silver copper aluminum telluride (AgCuAl₂Te₄) in I4̄2m / r²SCAN+rVV10 / rms atomic displacement of silver per Cartesian direction at 298 K: 0.155 Å / rms atomic displacement of copper per Cartesian direction at 298 K: 0.136 Å / rms atomic displacement of aluminum per Cartesian direction at 298 K: 0.113 Å / rms atomic displacement of tellurium per Cartesian direction at 298 K: 0.112 Å
BaZnPF in P4/nmm / DFT-r2SCAN / rms atomic displacement of barium per Cartesian direction at 298 K: 0.092 Å / rms atomic displacement of zinc per Cartesian direction at 298 K: 0.103 Å / rms atomic displacement of phosphorus per Cartesian direction at 298 K: 0.090 Å / rms atomic displacement of fluorine per Cartesian direction at 298 K: 0.107 Å
W₂Ga₅ intermetallic in P4/mbm / DFT-r2SCAN / rms atomic displacement of tungsten per Cartesian direction at 298 K: 0.061 Å / rms atomic displacement of gallium per Cartesian direction at 298 K: 0.087 Å
BaCuInF7 in C2/c / DFT-r2SCAN / rms atomic displacement of barium per Cartesian direction at 298 K: 0.106 Å / rms atomic displacement of copper per Cartesian direction at 298 K: 0.100 Å / rms atomic displacement of indium per Cartesian direction at 298 K: 0.093 Å / rms atomic displacement of fluorine per Cartesian direction at 298 K: 0.130 Å
copper zinc rhodium oxide (CuZnRhO₄) in Imma / DFT-r2SCAN / rms atomic displacement of copper per Cartesian direction at 298 K: 0.064 Å / rms atomic displacement of zinc per Cartesian direction at 298 K: 0.075 Å / rms atomic displacement of rhodium per Cartesian direction at 298 K: 0.055 Å / rms atomic displacement of oxygen per Cartesian direction at 298 K: 0.073 Å
Ca5(PO4)3F in P63/m / DFT-r2SCAN / rms atomic displacement of calcium per Cartesian direction at 298 K: 0.089 Å / rms atomic displacement of phosphorus per Cartesian direction at 298 K: 0.070 Å / rms atomic displacement of oxygen per Cartesian direction at 298 K: 0.108 Å / rms atomic displacement of fluorine per Cartesian direction at 298 K: 0.134 Å
ordered Ba₀.₈Sr₀.₂S in Immm / r²SCAN+rVV10 / rms atomic displacement of barium per Cartesian direction at 298 K: 0.096 Å / rms atomic displacement of strontium per Cartesian direction at 298 K: 0.101 Å / rms atomic displacement of sulfur per Cartesian direction at 298 K: 0.102 Å
niobium rhodium germanide (NbRhGe) in F4̄3m / DFT-r2SCAN / rms atomic displacement of niobium per Cartesian direction at 298 K: 0.058 Å / rms atomic displacement of rhodium per Cartesian direction at 298 K: 0.059 Å / rms atomic displacement of germanium per Cartesian direction at 298 K: 0.066 Å
K₂TeCl₆ in P2₁/c / r²SCAN+rVV10 / rms atomic displacement of potassium per Cartesian direction at 298 K: 0.221 Å / rms atomic displacement of chlorine per Cartesian direction at 298 K: 0.204 Å
lanthanum manganese aluminum sulfide (La₃MnAlS₇) in P6₃ / DFT-r2SCAN / rms atomic displacement of lanthanum per Cartesian direction at 298 K: 0.093 Å / rms atomic displacement of manganese per Cartesian direction at 298 K: 0.102 Å / rms atomic displacement of aluminum per Cartesian direction at 298 K: 0.091 Å / rms atomic displacement of sulfur per Cartesian direction at 298 K: 0.094 Å
Gd₂SiO₅ in C2/c / DFT-r2SCAN / rms atomic displacement of gadolinium per Cartesian direction at 298 K: 0.072 Å / rms atomic displacement of silicon per Cartesian direction at 298 K: 0.067 Å / rms atomic displacement of oxygen per Cartesian direction at 298 K: 0.092 Å
La₃Au₃Bi₄ intermetallic in I4̄3d / r²SCAN+rVV10 / rms atomic displacement of lanthanum per Cartesian direction at 298 K: 0.091 Å / rms atomic displacement of gold per Cartesian direction at 298 K: 0.104 Å / rms atomic displacement of bismuth per Cartesian direction at 298 K: 0.088 Å
Ni2O(SO4) in C2/m / r²SCAN+U / rms atomic displacement of nickel per Cartesian direction at 298 K: 0.088 Å / rms atomic displacement of sulfur per Cartesian direction at 298 K: 0.079 Å / rms atomic displacement of oxygen per Cartesian direction at 298 K: 0.108 Å
rhombohedral Sb₂Se₃ in R3̄m / r²SCAN+rVV10 / rms atomic displacement of antimony per Cartesian direction at 298 K: 0.128 Å / rms atomic displacement of selenium per Cartesian direction at 298 K: 0.113 Å
strontium bismuth oxide (Sr₂Bi₂O₅) in P2₁/m / DFT-r2SCAN / rms atomic displacement of strontium per Cartesian direction at 298 K: 0.092 Å / rms atomic displacement of bismuth per Cartesian direction at 298 K: 0.093 Å / rms atomic displacement of oxygen per Cartesian direction at 298 K: 0.114 Å
iridium sulfide (Ir₂S₃) in R3̄c / DFT-r2SCAN / rms atomic displacement of iridium per Cartesian direction at 298 K: 0.052 Å / rms atomic displacement of sulfur per Cartesian direction at 298 K: 0.059 Å
Zn₂(TeO₃)F₂ in Pnma / DFT-r2SCAN / rms atomic displacement of zinc per Cartesian direction at 298 K: 0.085 Å / rms atomic displacement of tellurium per Cartesian direction at 298 K: 0.076 Å / rms atomic displacement of oxygen per Cartesian direction at 298 K: 0.096 Å / rms atomic displacement of fluorine per Cartesian direction at 298 K: 0.104 Å
lithium iron nitride (Li₄FeN₂) in P1̄ / DFT-r2SCAN / rms atomic displacement of lithium per Cartesian direction at 298 K: 0.129 Å / rms atomic displacement of iron per Cartesian direction at 298 K: 0.094 Å / rms atomic displacement of nitrogen per Cartesian direction at 298 K: 0.102 Å
strontium zinc oxide (SrZnO₂) in Pnma / DFT-r2SCAN / rms atomic displacement of strontium per Cartesian direction at 298 K: 0.079 Å / rms atomic displacement of zinc per Cartesian direction at 298 K: 0.077 Å / rms atomic displacement of oxygen per Cartesian direction at 298 K: 0.087 Å
double perovskite Ca₂FeSbO₆ / r²SCAN+U / rms atomic displacement of calcium per Cartesian direction at 298 K: 0.080 Å / rms atomic displacement of iron per Cartesian direction at 298 K: 0.063 Å / rms atomic displacement of antimony per Cartesian direction at 298 K: 0.051 Å / rms atomic displacement of oxygen per Cartesian direction at 298 K: 0.079 Å
sodium erbium oxide (NaErO₂) in C2/c / DFT-r2SCAN / rms atomic displacement of sodium per Cartesian direction at 298 K: 0.107 Å / rms atomic displacement of erbium per Cartesian direction at 298 K: 0.063 Å / rms atomic displacement of oxygen per Cartesian direction at 298 K: 0.075 Å
barium iron oxide (Ba₂FeO₄) in P2₁/c / r²SCAN+U / rms atomic displacement of barium per Cartesian direction at 298 K: 0.099 Å / rms atomic displacement of iron per Cartesian direction at 298 K: 0.081 Å / rms atomic displacement of oxygen per Cartesian direction at 298 K: 0.123 Å
zinc indium telluride (ZnIn₂Te₄) in I4̄ / r²SCAN+rVV10 / rms atomic displacement of zinc per Cartesian direction at 298 K: 0.132 Å / rms atomic displacement of indium per Cartesian direction at 298 K: 0.125 Å / rms atomic displacement of tellurium per Cartesian direction at 298 K: 0.119 Å
Sr3InP3 in Pnma / r²SCAN+rVV10 / rms atomic displacement of strontium per Cartesian direction at 298 K: 0.103 Å / rms atomic displacement of indium per Cartesian direction at 298 K: 0.093 Å / rms atomic displacement of phosphorus per Cartesian direction at 298 K: 0.098 Å